DFT results

With r2SCAN+rVV10, we obtain for Y3Au3Bi4 (space group I-43d) an average on-site force constant of Y of 71 N/m, an average on-site force constant of Au of 106 N/m and an average on-site force constant of Bi of 113 N/m.
With r2SCAN+rVV10, we obtain for yellow-phase CsSnI3 an average on-site force constant of Cs of 24 N/m, an average on-site force constant of Sn of 51 N/m and an average on-site force constant of I of 34 N/m.
With r2SCAN, we obtain for TiTa2C3 (space group Immm) an average on-site force constant of Ti of 205 N/m, an average on-site force constant of Ta of 269 N/m and an average on-site force constant of C of 262 N/m.
Calculations on PdSi4P4 (space group P1) with r2SCAN yield an average on-site force constant of Pd of 157 N/m, an average on-site force constant of Si of 202 N/m and an average on-site force constant of P of 209 N/m.
With r2SCAN, we obtain for Fe3Al2B2 (space group Cmmm) an average on-site force constant of Fe of 207 N/m, an average on-site force constant of Al of 148 N/m and an average on-site force constant of B of 258 N/m.
Calculations on SrP8N14 (space group Cmcm) with r2SCAN yield an average on-site force constant of Sr of 81 N/m, an average on-site force constant of P of 802 N/m and an average on-site force constant of N of 487 N/m.
With r2SCAN, we obtain for Ag2C2O5 (space group P1) an average on-site force constant of Ag of 52 N/m, an average on-site force constant of C of 837 N/m and an average on-site force constant of O of 418 N/m.
Calculations on ZrTeO5 (space group C2/c) with r2SCAN yield an average on-site force constant of Zr of 339 N/m, an average on-site force constant of Te of 766 N/m and an average on-site force constant of O of 250 N/m.
Calculations on Ag5(PO4)Te (space group P4/nmm) with r2SCAN yield an average on-site force constant of Ag of 61 N/m, an average on-site force constant of P of 885 N/m, an average on-site force constant of O of 290 N/m and an average on-site force constant of Te of 112 N/m.
With r2SCAN, we obtain for beryl (Be3Al2Si6O18) an average on-site force constant of Be of 236 N/m, an average on-site force constant of Al of 313 N/m, an average on-site force constant of Si of 804 N/m and an average on-site force constant of O of 389 N/m.
Calculations on ScSiSe3 (space group R-3) with r2SCAN+rVV10 yield an average on-site force constant of Sc of 119 N/m, an average on-site force constant of Si of 266 N/m and an average on-site force constant of Se of 123 N/m.
With r2SCAN+U, we obtain for MnFeP4O12 (space group C2/c) an average on-site force constant of Mn of 138 N/m, an average on-site force constant of Fe of 171 N/m, an average on-site force constant of P of 1034 N/m and an average on-site force constant of O of 391 N/m.
Calculations on CdAlCl4 (space group P-1) with r2SCAN+rVV10 yield an average on-site force constant of Cd of 76 N/m, an average on-site force constant of Al of 262 N/m and an average on-site force constant of Cl of 95 N/m.
With r2SCAN, we obtain for PtSe (space group P4_2/mmc) an average on-site force constant of Pt of 218 N/m and an average on-site force constant of Se of 241 N/m.
With r2SCAN, we obtain for HfSnO4 (space group I41md) an average on-site force constant of Hf of 345 N/m, an average on-site force constant of Sn of 400 N/m and an average on-site force constant of O of 221 N/m.
Calculations on K3Co2F7 (space group C2) with r2SCAN+U yield an average on-site force constant of K of 42 N/m, an average on-site force constant of Co of 225 N/m and an average on-site force constant of F of 86 N/m.
Calculations on CaBiCuS3 (space group P2_1/m) with r2SCAN yield an average on-site force constant of Ca of 55 N/m, an average on-site force constant of Bi of 97 N/m, an average on-site force constant of Cu of 47 N/m and an average on-site force constant of S of 84 N/m.
With r2SCAN, we obtain for Rb2PdC2 (space group P-3m1) an average on-site force constant of Rb of 28 N/m, an average on-site force constant of Pd of 165 N/m and an average on-site force constant of C of 490 N/m.
With r2SCAN+U, we obtain for Ca2ZrWO6 (space group P2_1/c) an average on-site force constant of Ca of 114 N/m, an average on-site force constant of Zr of 368 N/m, an average on-site force constant of W of 466 N/m and an average on-site force constant of O of 185 N/m.
With r2SCAN, we obtain for ZnPtO3 (space group R-3) an average on-site force constant of Zn of 135 N/m, an average on-site force constant of Pt of 687 N/m and an average on-site force constant of O of 245 N/m.
With r2SCAN+U, we obtain for NiAsO4 (space group I4_1md) an average on-site force constant of Ni of 404 N/m, an average on-site force constant of As of 443 N/m and an average on-site force constant of O of 261 N/m.
Calculations on InSbTe2 (space group R3m) with r2SCAN+rVV10 yield an average on-site force constant of In of 26 N/m, an average on-site force constant of Sb of 59 N/m and an average on-site force constant of Te of 53 N/m.
Calculations on Ba3YIr2O9 (space group P63/mmc) with r2SCAN yield an average on-site force constant of Ba of 69 N/m, an average on-site force constant of Y of 249 N/m, an average on-site force constant of Ir of 711 N/m and an average on-site force constant of O of 174 N/m.
With r2SCAN+rVV10, we obtain for K3GdAs2S8 (space group C2/c) an average on-site force constant of K of 28 N/m, an average on-site force constant of Gd of 124 N/m, an average on-site force constant of As of 333 N/m and an average on-site force constant of S of 122 N/m.